DFT results

According to r2SCAN+rVV10, PtSeS/PbI2 bilayer has a binding energy per unit area of 10.69 meV/Å², an interlayer distance d of 3.551 angstrom and an interfacial dipole step ΔV of 0.118 eV.